Simulation summary

We ran MS-PBEl on Al1 Ga3 Pd4 in Im-3m, no. 229 (remark: doubtful) and found that its formation energy referenced to the Pm-3m phases of PdAl and PdGa is 4.128 meV atom⁻¹.